{"formula": "Ag2Mn2NiS6", "sg": "C2/m", "xc": "DFT (r2SCAN)", "hole mass (along b) [m_e]": 0.89, "hole mass (at 4° from a) [m_e]": 1.3, "hole mass (at 4° from the normal to the ab plane) [m_e]": 15}
{"formula": "C14H14N8NiO2", "sg": "P21/c", "xc": "r²SCAN+rVV10", "hole mass within layers [m_e]": 2.2, "hole density of states mass [m_e]": 3.2, "effective density of valence states at 300 K [per cm³]": 1.5e+20, "distance to the next valence band of its spin [eV]": 0.00, "distance to the valence top of the other spin [eV]": 0.30}
{"formula": "C20H24Cd2Cl4N2O4", "sg": "P-1", "xc": "hybrid DFT (HSE06)", "calculated least direct gap [eV]": 2.92, "calculated band gap with spin-orbit coupling [eV]": 2.89}
{"formula": "CuRh2Sn4", "sg": "R-3m", "xc": "DFT (r2SCAN)", "interband ε2 (3 eV)": 13, "interband ε2 (5 eV)": 9.1}